Simulation summary

K2Al2SeS3 (#8) by HSE06 => unit cell volume 340.6 Å³, number of formula units Z 2
RbFeIrAs2 (I-4m2) by PBEsol (remark: doubtful) => conventional cell volume 211.6 Å³, number of atoms in the cell 10
UB2O6 (C2/c) by HSE06+D3 => conventional cell volume 454.0 Å³, number of formula units Z 4
Cu6InO8Cl (#225) by r2SCAN => conventional cell volume (64 atoms) 753.3 Å³
zinc arsenide (Zn3As2) (#137) by PET-OMat (a learned potential that was trained on PBE), at its own relaxed structure and not DFT's => unit cell volume (40 atoms) 845.6 Å³
MgRuO4 (#30) by SevenNet-0 (machine-learned potential) => cell volume (Z = 2) 132.6 Å³, volume per atom 11.05 Å³
Fe4Si7 (#116) by r2SCAN => unit-cell volume (44 atoms) 516.1 Å³
WPt3 (#139) by r2SCAN => volume of the unit cell (Z = 2) 121.5 Å³
Co5Be4P (R-3m) by r2SCAN => unit cell volume (hexagonal axes, 30 atoms) 261.6 Å³
magnesium antimonate (MgSb2O6) (#162) by PBE => volume of the unit cell (Z = 1) 109.7 Å³, volume per atom 12.19 Å³
Na2LiSb (#216) by HSE06 => conventional cell volume 367.4 Å³, number of atoms in the cell 16
SrCaTi2N4 (P4mm) by SevenNet-l3i5 (machine-learned potential) => volume of the conventional unit cell 113.5 Å³, number of atoms in the cell 8
In4AlN2Sb3 (#160) by LDA => unit cell volume (hexagonal axes) 728.3 Å³, number of atoms in the cell 30
VWS4 (#164) by PBE+D3(BJ) => unit cell volume (Z = 2) 203.1 Å³
Na2LiAlP2 (Cmce) by r2SCAN => conventional cell volume (48 atoms) 903.4 Å³, volume per atom 18.82 Å³
TiRhAs (#62) by PBEsol => conventional cell volume (12 atoms) 175.9 Å³
Cs2CuSbSe4 (#82) by HSE06 => conventional cell volume 551.4 Å³, number of formula units Z 2
Sc5Al3N8 (#166) by r2SCAN0 => unit cell volume (hexagonal axes) 484.0 Å³, number of formula units Z 3
open-framework silicon (Si24) by GFN1-xTB (tight binding) => unit cell volume 569.5 Å³, number of atoms in the cell 24
Cd4TeSe3 (#121) by r2SCAN+rVV10 => cell volume 477.6 Å³, number of formula units Z 2
V2CO (#166) by PBEsol => volume of the unit cell (hexagonal axes, 12 atoms) 108.1 Å³, volume per atom 9.009 Å³
CrTaC2 (#166) by MACE-MPA-0 (machine-learned potential) => volume of the unit cell (hexagonal axes) 116.6 Å³, number of formula units Z 3, volume per atom 9.713 Å³
Y5AgSn3 (#193) by r2SCAN => cell volume V 484.0 Å³, number of formula units Z 2
Y2Ga2Se (#166) by LDA => cell volume (hexagonal axes) 315.3 Å³, number of atoms in the cell 15